First-principles data

formula  symmetry  system  theory  remark  result  expt.
Se2 Te1 Zn3  I-4m2, No. 119  -  LAK  -  E$_{onset}$ (α = 10 μm⁻¹) 3.124 eV; reflectance R at λ = 589 nm 22.81 %; n(589 nm) 2.816; 589 nm extinction coefficient 0.177; n(193 nm) 1.772; 193 nm extinction coefficient 2.125  -
cubic double perovskite Sr$_{2}$AlTaO$_{6}$  -  -  TPSSh  -  E$_{onset}$ (α = 10 μm⁻¹) 5.306 eV; reflectance R at λ = 589 nm 11.91 %; n(589 nm) 2.054; 589 nm extinction coefficient 0.000; n(193 nm) 1.838; 193 nm extinction coefficient 1.400  -
double perovskite LiLa$_{2}$RuO$_{6}$  -  -1.2% isotropic strain within the (001) plane  r²SCAN  -  E$_{onset}$ (α = 10 μm⁻¹) 2.337 eV; reflectance R at λ = 589 nm 24.79 %; n(589 nm) 2.981; 589 nm extinction coefficient 0.090; n(193 nm) 2.379; 193 nm extinction coefficient 1.286  -
Cu1 Ga1 Mg2 Se4  I-4, No. 82  -  r²SCAN  -  E$_{onset}$ (α = 10 μm⁻¹) 2.450 eV; reflectance R at λ = 589 nm 22.23 %; n(589 nm) 2.774; 589 nm extinction coefficient 0.155; n(193 nm) 2.632; 193 nm extinction coefficient 1.978  -
ordered Ba$_{2}$AlGeAs$_{0.5}$P$_{0.5}$  Pm, No. 6  -  GGA-PBEsol  -  E$_{onset}$ (α = 10 μm⁻¹) 0.767 eV; 193 nm extinction coefficient 1.849  -
epsilon-Bi$_{2}$O$_{3}$  Pccn, No. 56  -  GW (G0W0@r2SCAN)  -  E$_{onset}$ (α = 10 μm⁻¹) 4.126 eV; reflectance R at λ = 589 nm 15.85 %; n(589 nm) 2.323; 589 nm extinction coefficient 0.000; n(193 nm) 2.462; 193 nm extinction coefficient 1.533  Bi2O3 (monoclinic, P21/c): refractive index 2.45 (at 589 nm, only one index listed)
ordered Al$_{2}$Si$_{1.5}$Ge$_{0.5}$O$_{7}$  R-3m, No. 166  fixed Sc$_{4}$Si$_{3}$GeO$_{14}$ cell  GGA-PBEsol  -  E$_{onset}$ (α = 10 μm⁻¹) 3.926 eV; reflectance R at λ = 589 nm 12.31 %; n(589 nm) 2.081; 589 nm extinction coefficient 0.000; n(193 nm) 2.183; 193 nm extinction coefficient 0.486  -
La2 O5 Se2 Sn2  I4/mmm, No. 139  -  B3PW91  -  E$_{onset}$ (α = 10 μm⁻¹) 2.908 eV; reflectance R at λ = 589 nm 18.83 %; n(589 nm) 2.524; 589 nm extinction coefficient 0.138; n(193 nm) 2.550; 193 nm extinction coefficient 0.958  -
Ca1 F6 Re1  R-3, No. 148  [0001] axis strained uniaxially by -2.4%  B1WC  doubtful: the cell may not be fully relaxed  E$_{onset}$ (α = 10 μm⁻¹) 7.615 eV; reflectance R at λ = 589 nm 3.220 %; n(589 nm) 1.437; n(193 nm) 1.582; 193 nm extinction coefficient 0.002  -
ordered Sc$_{0.25}$Al$_{0.75}$N  Amm2, No. 38  C2 ordering  M06-HF  -  E$_{onset}$ (α = 10 μm⁻¹) 10.45 eV; reflectance R at λ = 589 nm 8.464 %; n(589 nm) 1.821; 589 nm extinction coefficient 0.000; n(193 nm) 1.960; 193 nm extinction coefficient 0.000  -
Ge1 Pb4 S5  I4, No. 79  (001) plane strained biaxially by -2.4%, remaining dimensions unchanged  r²SCAN  -  E$_{onset}$ (α = 10 μm⁻¹) 1.648 eV; reflectance R at λ = 589 nm 45.35 %; n(589 nm) 4.821; 589 nm extinction coefficient 1.184; n(193 nm) 1.075; 193 nm extinction coefficient 1.880  -
Ag3PO4  P-43n  -1.6% uniaxial strain along [001]  HSE  -  E$_{onset}$ (α = 10 μm⁻¹) 5.178 eV; reflectance R at λ = 589 nm 8.705 %; n(589 nm) 1.837; 589 nm extinction coefficient 0.009; n(193 nm) 2.172; 193 nm extinction coefficient 0.454  unstrained Ag3PO4 (cubic H2_1, P-43n): refractive index 1.975 (at 589 nm)
CdZn3O4  R-3m  +2% biaxial strain in the (0001) plane  AK13  -  E$_{onset}$ (α = 10 μm⁻¹) 3.028 eV; reflectance R at λ = 589 nm 16.00 %; n(589 nm) 2.332; 589 nm extinction coefficient 0.041; n(193 nm) 2.172; 193 nm extinction coefficient 0.794  -
Cl3 Y1  Pmmn, No. 59  -  DSH  -  E$_{onset}$ (α = 10 μm⁻¹) 7.641 eV; reflectance R at λ = 589 nm 6.916 %; n(589 nm) 1.714; 589 nm extinction coefficient 0.000; n(193 nm) 1.941; 193 nm extinction coefficient 0.000  -
Ga1 Ge1 P1  P3m1, No. 156  -  GGA-PBEsol  -  E$_{onset}$ (α = 10 μm⁻¹) 1.971 eV; reflectance R at λ = 589 nm 44.88 %; n(589 nm) 4.907; 589 nm extinction coefficient 0.845; n(193 nm) 1.035; 193 nm extinction coefficient 2.683  -
Ge2 N4 Si1  I-42d, No. 122  [001] axis strained uniaxially by -2%  HSE  -  E$_{onset}$ (α = 10 μm⁻¹) 6.029 eV; reflectance R at λ = 589 nm 12.84 %; n(589 nm) 2.117; 589 nm extinction coefficient 0.000; n(193 nm) 2.645; 193 nm extinction coefficient 0.239  -
CaSiF6  R-3  +1% uniaxial strain along [0001]  PBE0  -  E$_{onset}$ (α = 10 μm⁻¹) 11.42 eV; reflectance R at λ = 589 nm 2.138 %; n(589 nm) 1.343; 589 nm extinction coefficient 0.000; n(193 nm) 1.382; 193 nm extinction coefficient 0.000  -
Ba2 Bi1 O6 Ta1  C2/m, No. 12  +1.5% [001] uniaxial strain, lateral dimensions fixed  GW (G0W0@HSE06)  -  E$_{onset}$ (α = 10 μm⁻¹) 4.474 eV; reflectance R at λ = 589 nm 14.41 %; n(589 nm) 2.224; 589 nm extinction coefficient 0.000; n(193 nm) 2.767; 193 nm extinction coefficient 1.362  -
O  Cmcm, No. 63  -  DSH  -  E$_{onset}$ (α = 10 μm⁻¹) 3.028 eV; reflectance R at λ = 589 nm 20.88 %; n(589 nm) 2.683; 589 nm extinction coefficient 0.000; n(193 nm) 0.000; 193 nm extinction coefficient 0.145  O2 (solid): refractive index 1.25 (4 K)
chalcopyrite AgGaSe$_{2}$  -  under +3.38% shear between [001] and [110]  rSCAN  -  E$_{onset}$ (α = 10 μm⁻¹) 2.225 eV; reflectance R at λ = 589 nm 27.82 %; n(589 nm) 3.184; 589 nm extinction coefficient 0.372; n(193 nm) 2.198; 193 nm extinction coefficient 1.868  unstrained AgGaSe2 (chalcopyrite, I-42d): refractive index 2.8
Ba2 Cd1 F2 Se2  P-4m2, No. 115  under +1.2% shear between [100] and [001]  Hartree-Fock  -  E$_{onset}$ (α = 10 μm⁻¹) 9.714 eV; reflectance R at λ = 589 nm 6.855 %; n(589 nm) 1.709; 589 nm extinction coefficient 0.000; n(193 nm) 1.847; 193 nm extinction coefficient 0.000  -
ordered In$_{0.25}$Al$_{0.75}$As$_{0.75}$P$_{0.25}$  Amm2, No. 38  under +1.5% shear between [100] and [001]  mTASK  -  E$_{onset}$ (α = 10 μm⁻¹) 3.649 eV; reflectance R at λ = 589 nm 21.89 %; n(589 nm) 2.758; 589 nm extinction coefficient 0.000; n(193 nm) 2.320; 193 nm extinction coefficient 2.709  -
Cd1 Cu2 S4 Si1  Pmn2$_{1}$, No. 31  at a pressure of 7.5 GPa  HSE  -  E$_{onset}$ (α = 10 μm⁻¹) 4.153 eV; reflectance R at λ = 589 nm 18.57 %; n(589 nm) 2.514; 589 nm extinction coefficient 0.000; n(193 nm) 2.643; 193 nm extinction coefficient 1.421  -
As1 F6 Rb1 Tl2  Fm-3m, No. 225  -  GGA-PBEsol  -  E$_{onset}$ (α = 10 μm⁻¹) 4.999 eV; reflectance R at λ = 589 nm 9.993 %; n(589 nm) 1.924; 589 nm extinction coefficient 0.000; n(193 nm) 1.800; 193 nm extinction coefficient 1.123  -
Bi1 Cs6 S6 Sb1  R3m, No. 160  -  GGA-PBEsol  -  E$_{onset}$ (α = 10 μm⁻¹) 2.810 eV; reflectance R at λ = 589 nm 18.68 %; n(589 nm) 2.522; 589 nm extinction coefficient 0.002; n(193 nm) 1.856; 193 nm extinction coefficient 1.412  -
Al2 Ca1 O4  P2$_{1}$/m, No. 11  -  mBJ  -  E$_{onset}$ (α = 10 μm⁻¹) 7.881 eV; reflectance R at λ = 589 nm 6.119 %; n(589 nm) 1.657; 589 nm extinction coefficient 0.000; n(193 nm) 1.847; 193 nm extinction coefficient 0.000  Al2 Ca1 O4 (P21/c): refractive index 1.643 (at 589 nm, single value)
F4 Ge1  I-43m, No. 217  at a pressure of 1 GPa  r2SCAN+D3(BJ)  -  E$_{onset}$ (α = 10 μm⁻¹) 6.611 eV; reflectance R at λ = 589 nm 3.160 %; n(589 nm) 1.432; 589 nm extinction coefficient 0.000; n(193 nm) 1.718; 193 nm extinction coefficient 0.064  -
Cd1 F3 Tl1  Pm-3m, No. 221  -  r²SCAN  -  E$_{onset}$ (α = 10 μm⁻¹) 4.847 eV; reflectance R at λ = 589 nm 7.977 %; n(589 nm) 1.787; 589 nm extinction coefficient 0.000; n(193 nm) 1.990; 193 nm extinction coefficient 0.829  -